First-principles data

Within r2SCAN+rVV10, TiF4 (C2/c) is found to have a lattice vibrational entropy at 50 K of 12.5 J/(mol K), a lattice vibrational entropy at 100 K of 37.0 J/(mol K), a lattice vibrational entropy at 200 K of 83.0 J/(mol K), a lattice vibrational entropy at 298 K of 119.0 J/(mol K), a lattice vibrational entropy at 600 K of 195.0 J/(mol K) and a lattice vibrational entropy at 1000 K of 256.0 J/(mol K). In experiments on TiF4 (amorphous), the standard entropy is 134 J/(mol K).

fcc praseodymium (Pr) was studied in DFT-r2SCAN, where its ΔE_hull equals 11 meV/atom, its N(EF) equals 1.38 per eV per atom, its bare electronic specific heat coefficient γ equals 3.25 mJ/(mol K²) and its theoretical density equals 6.38 g/cm³. Experimentally, Pr (Fm-3m) has a density of 6.805 g/cm³ (β (fcc), X-ray diffraction). Experimentally, Pr (P63/mmc) has a Sommerfeld coefficient of 20 mJ/(mol K²).

Sc3AsTe3 (No. 11) was studied in r2SCAN+rVV10, where its lattice vibrational entropy at 50 K equals 30.1 J/(mol K), its lattice vibrational entropy at 100 K equals 93.1 J/(mol K), its lattice vibrational entropy at 200 K equals 191.1 J/(mol K), its lattice vibrational entropy at 298 K equals 256.2 J/(mol K), its lattice vibrational entropy at 600 K equals 375.2 J/(mol K) and its lattice vibrational entropy at 1000 K equals 463.4 J/(mol K).

SnSiS4 (I-4) was studied in PET-OMAD-S (machine-learned potential), where its lowest optical phonon frequency at Γ (imaginary shown as negative) equals 85.46 cm⁻¹, its direction-averaged CLTE at room temperature equals 10.30 10⁻⁶/K, its Grüneisen coefficient at a temperature of 300 K equals 0.368, its heat capacity at constant pressure (300 K) equals 129.84 J/(mol K) and its S(298.15 K) equals 176.94 J/(mol K).

Mg2HfO4 (No. 12) was studied in DFT-PBEsol, where its lowest optical phonon frequency at Γ (imaginary shown as negative) equals 141.3 cm⁻¹, its direction-averaged CLTE at room temperature equals 7.141 10⁻⁶/K, its Grüneisen coefficient at a temperature of 300 K equals 1.214, its heat capacity at constant pressure (300 K) equals 131.81 J/(mol K) and its S(298.15 K) equals 123.76 J/(mol K).

La2MgPt6B (No. 166) was studied in DFT-r2SCAN, where its ΔE_hull equals 76 meV/atom, its atomization energy per atom equals 5.93 eV atom⁻¹, its N(EF) equals 0.29 per eV per atom, its bare electronic specific heat coefficient γ equals 6.8 mJ/(mol K²), its theoretical density equals 13.04 g/cm³ and its ΔEf with SOC equals -0.911 eV atom⁻¹.

Within r2SCAN+rVV10, TlTmS2 (R-3m) is found to have a lattice vibrational entropy at 50 K of 31.6 J/(mol K), a lattice vibrational entropy at 100 K of 68.4 J/(mol K), a lattice vibrational entropy at 200 K of 123.2 J/(mol K), a lattice vibrational entropy at 298 K of 159.6 J/(mol K), a lattice vibrational entropy at 600 K of 227.2 J/(mol K) and a lattice vibrational entropy at 1000 K of 278.0 J/(mol K).

Within DFT-r2SCAN, Ba2Mg5In5 (No. 47) is found to have a ΔE_hull of 91 meV/atom, an atomization energy per atom of 2.35 eV atom⁻¹, a N(EF) of 0.42 per eV per atom, a bare electronic specific heat coefficient γ of 11.9 mJ/(mol K²) and a theoretical density of 4.69 g/cm³.

the (100) SrRhCoAs2 surface (No. 119) (5.9 Å film) was studied in PBEsol+DMFT, where its Sommerfeld parameter γ equals 14.720 mJ/(mol K²).

CoB (cobalt monoboride) (No. 63) was studied in DFT-r2SCAN, where its lowest optical phonon frequency at Γ (imaginary shown as negative) equals 197.3 cm⁻¹, its direction-averaged CLTE at room temperature equals 7.014 10⁻⁶/K, its Grüneisen coefficient at a temperature of 300 K equals 1.710, its heat capacity at constant pressure (300 K) equals 36.44 J/(mol K) and its S(298.15 K) equals 30.68 J/(mol K). In the lab, CoB (B27, Pnma) shows a heat capacity of 34.6 J/(mol K) (298 K). In the lab, CoB (Pnma) shows a standard entropy of 30.6 J/(mol K) (298 K).

Within PBEsol+DMFT, Ti3GaN (No. 221) is found to have a Sommerfeld parameter γ of 12.580 mJ/(mol K²).

Within DFT-r2SCAN, Sc6NiCu5 (No. 65) is found to have a ΔE_hull of 0.0 meV/atom, an atomization energy per atom of 4.33 eV atom⁻¹, a N(EF) of 0.62 per eV per atom, a bare electronic specific heat coefficient γ of 17.5 mJ/(mol K²) and a theoretical density of 5.35 g/cm³.

TlNi3O6 (C2/m) was studied in PBEsol+DMFT, where its Sommerfeld parameter γ equals 25.99 mJ/(mol K²).

LaCu2Ga5 (Immm) was studied in DFT-r2SCAN, where its ΔE_hull equals 49 meV/atom, its atomization energy per atom equals 3.62 eV atom⁻¹, its N(EF) equals 0.26 per eV per atom, its bare electronic specific heat coefficient γ equals 4.88 mJ/(mol K²) and its theoretical density equals 7.30 g/cm³.

Within DFT-r2SCAN, PdCuAuIn (F-43m) is found to have a ΔE_hull of 73 meV/atom, an atomization energy per atom of 3.70 eV atom⁻¹, a N(EF) of 0.31 per eV per atom, a bare electronic specific heat coefficient γ of 2.92 mJ/(mol K²), a theoretical density of 12.44 g/cm³ and a ΔEf with SOC of -0.247 eV atom⁻¹.

MgPd3O6 (No. 65) was studied in DFT-r2SCAN, where its lattice vibrational entropy at 50 K equals 7 J/(mol K), its lattice vibrational entropy at 100 K equals 33 J/(mol K), its lattice vibrational entropy at 200 K equals 100 J/(mol K), its lattice vibrational entropy at 298 K equals 163 J/(mol K), its lattice vibrational entropy at 600 K equals 309 J/(mol K) and its lattice vibrational entropy at 1000 K equals 429 J/(mol K).

NbVCP (P-6m2) was studied in DFT-r2SCAN, where its ΔE_hull equals 51 meV/atom, its atomization energy per atom equals 6.33 eV atom⁻¹, its N(EF) equals 0.37 per eV per atom, its bare electronic specific heat coefficient γ equals 3.48 mJ/(mol K²) and its theoretical density equals 6.28 g/cm³.

Within r2SCAN+rVV10, Ba2AgP (No. 166) is found to have a lattice vibrational entropy at 50 K of 44.8 J/(mol K), a lattice vibrational entropy at 100 K of 94.0 J/(mol K), a lattice vibrational entropy at 200 K of 156.0 J/(mol K), a lattice vibrational entropy at 298 K of 194.4 J/(mol K), a lattice vibrational entropy at 600 K of 263.2 J/(mol K) and a lattice vibrational entropy at 1000 K of 314.0 J/(mol K).

Within PBEsol+DMFT, Al6MoWCo4 (No. 139) is found to have a Sommerfeld parameter γ of 28.75 mJ/(mol K²).

Within PBEsol+DMFT, VCuZn6 (No. 123) is found to have a Sommerfeld parameter γ of 22.408 mJ/(mol K²).

Sr2Cu3Si5 (No. 72) was studied in DFT-r2SCAN, where its ΔE_hull equals 50 meV/atom, its atomization energy per atom equals 4.18 eV atom⁻¹, its N(EF) equals 0.22 per eV per atom, its bare electronic specific heat coefficient γ equals 5.1 mJ/(mol K²) and its theoretical density equals 4.83 g/cm³.

Within DFT-r2SCAN, CoSbSe (No. 10) is found to have a ΔE_hull of 122 meV/atom, an atomization energy per atom of 3.44 eV atom⁻¹, a N(EF) of 0.44 per eV per atom, a bare electronic specific heat coefficient γ of 3.09 mJ/(mol K²), a theoretical density of 7.62 g/cm³ and a ΔEf with SOC of -0.177 eV atom⁻¹. Measurements on CoSbSe (marcasite type, Pnnm) find a density of 7.68 g/cm³ (298 K, X-ray density).

La2Y3Pt2 (C2/m) was studied in DFT-r2SCAN, where its ΔE_hull equals 27 meV/atom, its atomization energy per atom equals 5.33 eV atom⁻¹, its N(EF) equals 0.89 per eV per atom, its bare electronic specific heat coefficient γ equals 14.70 mJ/(mol K²), its theoretical density equals 7.71 g/cm³ and its ΔEf with SOC equals -0.806 eV atom⁻¹.

Ca16PdAl12 (No. 8) was studied in DFT-r2SCAN, where its ΔE_hull equals 103 meV/atom, its atomization energy per atom equals 2.99 eV atom⁻¹, its N(EF) equals 0.42 per eV per atom, its bare electronic specific heat coefficient γ equals 28.4 mJ/(mol K²) and its theoretical density equals 2.26 g/cm³.

Within r2SCAN+rVV10, GaSe (gallium monoselenide) (No. 12) is found to have a lattice vibrational entropy at 50 K of 9.2 J/(mol K), a lattice vibrational entropy at 100 K of 25.8 J/(mol K), a lattice vibrational entropy at 200 K of 52.6 J/(mol K), a lattice vibrational entropy at 298 K of 70.8 J/(mol K), a lattice vibrational entropy at 600 K of 104.6 J/(mol K) and a lattice vibrational entropy at 1000 K of 129.8 J/(mol K). Experiment gives GaSe (phase not stated) a standard entropy of 16.8 cal/(mol K) (298 K).

Within DFT-r2SCAN, Ca2CoSn2 (No. 12) is found to have a ΔE_hull of 129 meV/atom, an atomization energy per atom of 3.55 eV atom⁻¹, a N(EF) of 0.45 per eV per atom, a bare electronic specific heat coefficient γ of 5.35 mJ/(mol K²), a theoretical density of 4.92 g/cm³ and a ΔEf with SOC of -0.472 eV atom⁻¹.

Within PET-OMAD-S (machine-learned potential), MgGeN2 (magnesium germanium nitride) (No. 122) is found to have a direction-averaged CLTE at room temperature of 4.171 10⁻⁶/K, a Grüneisen coefficient at a temperature of 300 K of 0.766, a heat capacity at constant pressure (300 K) of 69.92 J/(mol K) and a S(298.15 K) of 59.80 J/(mol K).

TiTaMnCo (P4mm) was studied in DFT-r2SCAN, where its ΔE_hull equals 45 meV/atom, its atomization energy per atom equals 5.37 eV atom⁻¹, its N(EF) equals 0.60 per eV per atom, its bare electronic specific heat coefficient γ equals 5.68 mJ/(mol K²), its theoretical density equals 10.38 g/cm³ and its ΔEf with SOC equals -0.231 eV atom⁻¹.

Ag8Ga6Sn (R-3) was studied in DFT-r2SCAN, where its ΔE_hull equals 104 meV/atom, its atomization energy per atom equals 2.79 eV atom⁻¹, its N(EF) equals 0.34 per eV per atom, its bare electronic specific heat coefficient γ equals 12.0 mJ/(mol K²), its theoretical density equals 8.28 g/cm³ and its ΔEf with SOC equals 0.094 eV atom⁻¹.

Within PBEsol+DMFT, RuAl (ruthenium monoaluminide) (No. 141) is found to have a Sommerfeld parameter γ of 5.036 mJ/(mol K²).

Within DFT-r2SCAN, Sc2NiZnC (No. 123) is found to have a ΔE_hull of 110 meV/atom, an atomization energy per atom of 4.79 eV atom⁻¹, a N(EF) of 0.57 per eV per atom, a bare electronic specific heat coefficient γ of 6.75 mJ/(mol K²) and a theoretical density of 4.97 g/cm³.

CaZnBi2 (P4/nmm) was studied in r2SCAN+rVV10, where its ΔE_hull equals 39 meV/atom, its atomization energy per atom equals 2.71 eV atom⁻¹, its N(EF) equals 0.17 per eV per atom, its bare electronic specific heat coefficient γ equals 1.60 mJ/(mol K²), its theoretical density equals 8.03 g/cm³ and its ΔEf with SOC equals -0.447 eV atom⁻¹.